{"formula": "Co5 Ir1 Ti2", "sg": "Amm2", "xc": "DFT (PBEsol)", "elastic Debye temperature [K]": 464.2}
{"formula": "Ag2CdSnSe2S2", "sg": "Pc", "xc": "hybrid DFT (HSE06)", "calculated band gap [eV]": 1.32}
{"formula": "Cu2CdSnTeSe3", "sg": "Cm", "case": "at 300 K", "xc": "r²SCAN+rVV10", "lattice thermal conductivity (a) [W/(m K)]": 4.3, "lattice thermal conductivity (b) [W/(m K)]": 4.3, "lattice thermal conductivity (c) [W/(m K)]": 3.9}
{"formula": "Cu1 Ni1 Zr1", "sg": "Cmcm", "xc": "DFT (r2SCAN)", "shear modulus [GPa]": 58.5, "Young's modulus [GPa]": 156, "Poisson ratio": 0.33, "density [g/cm³]": 8.02, "hydrostatic bulk modulus [GPa]": 157, "universal anisotropy index": 0.34}
{"formula": "wurtzite GaN", "xc": "DFT (r2SCAN)", "bulk modulus [GPa]": 197, "experiment": "bulk modulus = 210 GPa (wurtzite, 300 K, adiabatic, from the measured elastic constants)"}
{"formula": "As2 Ba1", "sg": "Pc", "xc": "r²SCAN+rVV10 and r²SCAN", "elastic constant (C11) [GPa]": 70.0, "elastic constant (C12) [GPa]": 24.2, "elastic constant (C13) [GPa]": 27.1, "elastic constant (C22) [GPa]": 59.4, "elastic constant (C23) [GPa]": 22.0, "elastic constant (C33) [GPa]": 69.7}
{"formula": "Au3 Pt1 Zr4", "sg": "Cm", "xc": "DFT (r2SCAN)", "states at Fermi level with spin-orbit coupling [per eV per atom]": 0.76}
{"formula": "C1 Co1 O3", "sg": "Pnma", "xc": "r²SCAN+U", "distance to the next valence band of its spin [eV]": 0.00}
{"formula": "(0001)-oriented C1 Ge1 Mn2 surface", "sg": "P6_3/mmc", "case": "top layer half a layer of Ge, then Mn", "xc": "DFT (r2SCAN)", "tensile surface stress averaged over directions [N/m]": 1.5}
{"formula": "In2 Se5 Sn1", "sg": "P1", "xc": "hybrid DFT (HSE06)", "electronic permittivity": 6.27, "refractive index": 2.50, "birefringence": 0.393, "reflectance below the gap": 0.184, "electronic polarisability [Å³ per formula unit]": 38.9}
{"formula": "CaIn2PbBr6", "sg": "R3", "case": "+3% uniaxial strain along [0001], other dimensions held", "xc": "HLE17", "calculated band gap [eV]": 3.82}
{"formula": "La1 Ru2 Sn2", "sg": "I4/mmm", "xc": "DFT (r2SCAN)", "states at the Fermi level per eV per atom of its element (La 5d)": 0.56, "states at the Fermi level per eV per atom of its element (La 4f)": 0.064, "states at the Fermi level per eV per atom of its element (Ru 4d)": 0.55, "states at the Fermi level per eV per atom of its element (Sn 5s)": 0.034, "states at the Fermi level per eV per atom of its element (Sn 5p)": 0.19}
{"formula": "(1 1 0)-oriented Mg1 O4 Ti2 surface", "sg": "I4_1/a", "case": "top layer half a layer of Mg, then O, from the bulk band edges", "xc": "r²SCAN+U", "surface electron affinity [eV]": 3.13}
{"formula": "ZnWO4", "sg": "C2", "xc": "hybrid DFT (HSE06)", "density [g/cm³]": 7.385, "mean distance to the nearest neighbour [Å]": 1.838, "lattice constant a [Å]": 9.566, "lattice constant b [Å]": 11.90, "lattice constant c [Å]": 6.825, "β of the conventional cell [°]": 133.5, "experiment": "ZnWO4 (sanmartinite, P2/c): density = 7.872 g/cm³ (X-ray density)"}
{"formula": "La3AgSnSe7", "sg": "P63", "xc": "DFT (r2SCAN)", "Frohlich mass (hole) [m_e]": 0.74, "Frohlich mass (electron) [m_e]": 0.85}
{"formula": "Ca1 Mg2 P2", "sg": "P-3m1", "xc": "DFT (r2SCAN)", "elastic constant (C11) [GPa]": 127, "elastic constant (C12) [GPa]": 40.0, "elastic constant (C13) [GPa]": 29.0, "elastic constant (C33) [GPa]": 107, "elastic constant (C44) [GPa]": 49.6, "elastic constant (C14) [GPa]": -1.6}
{"formula": "Ta2RhS6", "sg": "C2/m", "xc": "r²SCAN+rVV10", "elastic constant (C44) [GPa]": 37.9, "elastic constant (C55) [GPa]": 18.1, "elastic constant (C66) [GPa]": 12.2, "elastic constant (C15) [GPa]": 4.6, "elastic constant (C25) [GPa]": 4.1, "elastic constant (C35) [GPa]": 21.3}
{"formula": "Ba2OS", "sg": "Pmn21", "xc": "hybrid DFT (HSE06)", "electronic permittivity": 4.08, "refractive index": 2.02, "birefringence": 0.012, "reflectance below the gap": 0.114, "electronic polarisability [Å³ per formula unit]": 13.0}
{"formula": "I2 La1 Se2", "sg": "P-1", "xc": "r²SCAN+rVV10", "electron mass within layers [m_e]": 3.9, "electron density of states mass [m_e]": 9.7, "effective density of conduction states at 300 K [per cm³]": 7.6e+20, "distance to the next conduction band [eV]": 1.35, "hole mass [m_e]": 3.6, "hole mass within layers [m_e]": 4.4}
{"formula": "Ba1 Ge7 N10", "sg": "Pc", "xc": "DFT (r2SCAN)", "density [g/cm³]": 5.21, "energy above competing phases [meV/atom]": 29, "cohesive energy [eV/atom]": 4.57}
{"formula": "Cu2O(110)/cubic CdS(110) stack", "xc": "r²SCAN+rVV10", "shortest distance across [Å]": 2.15}
{"formula": "Cl9 Cs5 Nb2 S4", "sg": "Immm", "case": "vacancy on the cesium sublattice (VCs), Wyckoff position 2a (0, 0, 0)", "xc": "hybrid DFT (HSE06)", "remark": "further charges may be stable", "transition level above valence band (0/-1) [eV]": 0.61, "transition level below conduction band (0/-1) [eV]": 2.07}
{"formula": "Ca2 In3 Mg1 Rh2", "sg": "Cm", "xc": "DFT (r2SCAN)", "states at the Fermi level per eV per atom of its element (Ca 3d)": 0.28, "states at the Fermi level per eV per atom of its element (Rh 4d)": 0.47, "states at the Fermi level per eV per atom of its element (In 5s)": 0.053, "states at the Fermi level per eV per atom of its element (In 5p)": 0.49}
{"formula": "Ga2 Hg1 S2", "sg": "P-3m1", "xc": "r²SCAN+rVV10", "density [g/cm³]": 6.46, "energy above competing phases [meV/atom]": 201, "cohesive energy [eV/atom]": 3.01, "states at Fermi level [per eV per atom]": 0.37}
{"formula": "alpha-NaSbS2", "case": "native antimony interstitial (Sb(i)), at the defect's most favorable μ limit", "xc": "r²SCAN with HSE06 band edges", "remark": "further charges may be stable", "formation energy with Fermi level in mid gap [eV]": 2.22}
{"formula": "Ca2 Ga2 O9 Sn2", "sg": "Pbcn", "xc": "DFT (r2SCAN)", "bulk over shear modulus": 2.14, "longitudinal sound speed [km/s]": 6.26, "transverse sound speed [km/s]": 3.36, "mean sound speed [km/s]": 3.75, "Debye temperature [K]": 479, "minimum lattice thermal conductivity [W/(m K)]": 1.3}
{"formula": "Al1 Pd2", "sg": "Pnma", "xc": "DFT (r2SCAN)", "interband ε2 (0.5 eV)": 77, "interband ε2 (0.75 eV)": 43, "interband ε2 (1 eV)": 31, "interband ε2 (1.25 eV)": 33, "interband ε2 (1.5 eV)": 27, "interband ε2 (2 eV)": 16}
{"formula": "interface of In0.25Ga0.75As0.875Sb0.125 with In0.375Al0.5Ga0.125As, pseudomorphic on In0.25Al0.75As(001)", "xc": "HSE06 + SOC", "electron barrier from the first layer into the second [eV]": 0.378, "hole barrier from the first layer into the second [eV]": 0.428, "calculated first layer's gap [eV]": 0.720, "calculated second layer's gap [eV]": 1.53}
{"formula": "Ag6 Ge1 O8 S1", "sg": "I4_1/amd", "case": "sulfur 2p core state, reference: 2H-TaS2, in space group 194", "xc": "DFT (r2SCAN)", "binding energy from the Fermi level [eV]": 168.07, "binding energy shift [eV]": 7.26, "initial state part of the shift [eV]": 5.54, "screening part of the shift [eV]": 1.72}
{"formula": "wolframite-type GaTaO4", "sg": "P2/c", "case": "tantalum-on-gallium antisite defect (TaGa)", "xc": "DD-RSH-CAM", "emission width at 300 K (hole capture at charge +1) [eV]": 0.71}
{"formula": "Mo4N3", "sg": "I4/mmm", "case": "on the lattice of Nb4N3", "xc": "GAM", "density of states within about 0.2 eV of the Fermi level [states/eV per atom]": 1.091}
{"formula": "Al7 N8 Sc1", "sg": "Cm", "case": "aluminum-on-nitrogen antisite defect (AlN), on the 4b lattice site at 0.03, 0.26, 0.18", "xc": "r²SCAN with HSE06 band edges", "remark": "further charges may be stable", "unpaired electrons (charge +4)": 0.00, "unpaired electrons (charge +3)": 1, "unpaired electrons (charge +2)": 0.00, "unpaired electrons (charge +1)": 1, "unpaired electrons (charge 0)": 0.00, "unpaired electrons (charge -1)": 1}